PBE predicts that KB2F7 (space group P21212) has a computed minimum direct energy gap of 7.65 eV.
HSE06 predicts that BeHCO (space group P3m1, #156) has a computed minimum direct energy gap of 4.55 eV.